Q: What does r2SCAN+rVV10 give for V2O5 (divanadium pentoxide) (Cmcm)?
A: The density-of-states mass md* for holes is 17 m_0, the VB effective density of states at 300 K is 1.7e+21 per cm³ and the energy separation between the two highest valence bands is 0.00 eV.

Task: estimate the r2SCAN result for PtRhF6 (P-1).
Answer: cohesive energy with SOC 3.52 eV atom⁻¹

Q: What does r2SCAN+rVV10 give for Cs2CdU3S8 (R3m)?
A: The volume is 33.6 Å³ per atom.

Q: What does r2SCAN give for Pt2B (Pnnm)?
A: The density is 16.95 g/cm^3, the cohesive energy per atom is 6.14 eV atom⁻¹ and the N(EF) is 0.205 per eV per atom.

Q: What does HSE06 give for Ca4SnS5 (I4)?
A: The calculated Eg (direct) is 2.34 eV, the calculated band-gap energy (incl. SOC) is 2.12 eV and the calculated lowest direct bandgap including spin-orbit interaction is 2.28 eV.

Q: What does r2SCAN+rVV10 with HSE06 band edges give for RbLaO2(10-14) [R-3m] covered by LaRh2(100) [Fd-3m] (remark: this method failed a lab check: a barrier's change between two metals on one substrate)?
A: The barrier height ΦBn is 1.36 eV and the barrier height ΦBp is 3.39 eV.

Task: estimate the r2SCAN result for the (001) surface plane of β′-NbRu (outermost layer half a layer of Ru, subsurface Nb).
Answer: E_surf 2.45 J/m^2

Q: What does r2SCAN give for NdAuIn (P-62m)?
A: The plasma frequency ωp is 3.14 eV, the root-mean-square Fermi velocity is 4.54 ×10⁵ m/s, the bulk resistivity × electron mean free path is 23.6 ×10⁻¹⁶ Ω m², the ħω_p,min is 2.09 eV, the Drude plasma energy (maximum over directions) is 4.56 eV and the best-axis ρλ is 11.4 ×10⁻¹⁶ Ω m².

Task: estimate the r2SCAN+rVV10 result for the (11-20) surface of RbIrPoO6 (P312) (5.5 Å film) (remark: doubtful).
Answer: electron work function 5.91 eV

Q: What does HSEsol give for Na2CuAsS4 (I-42m)?
A: The calculated E_gap is 2.00 eV.

Q: What does r2SCAN give for ordered SrMg0.5Zn1.5Au2 (P-4m2)?
A: The average Sr Bader charge is 1.45 e, the average Mg Bader charge is 1.48 e, the average Au Bader charge is -1.26 e and the average Zn Bader charge is 0.22 e.

Task: estimate the r2SCAN+SOC result for holes in PbZrO4 (I41md).
Answer: highest power factor normalised by the relaxation time at 300 K 5.5 ×10¹⁰ W/(m K² s), highest power factor normalised by the relaxation time at 600 K 14 ×10¹⁰ W/(m K² s) and highest power factor normalised by the relaxation time at 900 K 24 ×10¹⁰ W/(m K² s)